[r2SCAN meta-GGA] (010)-oriented Ca2MoO6Ta surface in P2_1/c: E_surf = 1.5 J m⁻²
[derived from HSE06, and from the study of self-trapping (r²SCAN, with the carrier's self-interaction removed), with any spin-orbit correction] Na2S3Zr in C2/m: calculated energy gap, corrected for any spin-orbit coupling, minus the depth of the self-trapped electron state below the CBM = 1.93 eV